intermetallic TiAgAl2 in Fm-3m was studied in DFT-PBEsol, where its cell volume equals 253.2 Å³, its number of formula units Z equals 4 and its volume per atom equals 15.82 Å³.

Within r2SCANh, Cs3Bi2Cu3S6 in C2/m is found to have a unit-cell volume (Z = 2) of 779.8 Å³.

Within PBE+D3(BJ), PdNb2S3Se3 in Cm is found to have a cell volume (18 atoms) of 356.9 Å³.

Within PET-OMat-S (machine-learned potential), AlB2-type MoB2 is found to have a unit cell volume (Z = 1) of 26.39 Å³.

Zn7O6S in P2_1 was studied in DFT-r2SCAN, where its unit cell volume equals 355.0 Å³ and its number of formula units Z equals 2.

Within DFT-PBE, zinc tin oxide (ZnSnO3) in C2/m is found to have a unit cell volume of 255.8 Å³ and a number of formula units Z of 4.

Li7N2H in R-3m was studied in DFT-r2SCAN, where its volume of the conventional unit cell (hexagonal axes, Z = 3) equals 319.2 Å³.

Within DFT (LDA), Sb in Pm-3m is found to have a unit cell volume of 28.53 Å³, a number of atoms in the cell of 1 and a volume per atom of 28.53 Å³.